r²SCAN+rVV10 predicts that CdCl$_{10}$Sr$_4$ (#87) has a volume of the unit cell (30 atoms) of 806.1 Å³ and a volume per atom of 26.87 Å³.

GFN1-xTB (tight binding) predicts that C$_{10}$HfSi$_8$Ta (#8) has a unit cell volume (40 atoms) of 480.5 Å³.

r²SCAN gives Ca2Bi2(AsO4)(PO4)2Cl (P1) a unit cell volume (20 atoms) of 300.6 Å³.

r²SCAN gives In$_2$STe (#69) a cell volume V of 965.8 Å³ and a number of formula units Z of 8.

HSE06 predicts that As$_2$BaPt (#63) has a unit cell volume (Z = 4) of 370.8 Å³.

AM05 gives InGaN2 (P3m1) a volume of the conventional unit cell (4 atoms) of 54.51 Å³.

r²SCAN gives ScC (C2/c) a cell volume V of 509.2 Å³ and a number of atoms in the cell of 40.

GFN1-xTB (tight binding) predicts that As$_3$GaIn$_3$N (#160) has a unit cell volume (hexagonal axes, 24 atoms) of 572.3 Å³.

r²SCAN predicts that CuGeKS$_3$ (#17) has a conventional cell volume of 255.2 Å³ and a number of formula units Z of 2.

PBEsol gives As$_2$OSrTi$_2$ (#123) a unit cell volume of 110.0 Å³ and a number of atoms in the cell of 6.

PBEsol gives KLiSbTl (#160) a unit-cell volume (hexagonal axes) of 375.0 Å³, a number of atoms in the cell of 12 and a volume per atom of 31.25 Å³.

GFN1-xTB (tight binding) gives Si$_3$Sn$_5$ (#38) a unit cell volume of 458.2 Å³ and a number of formula units Z of 2.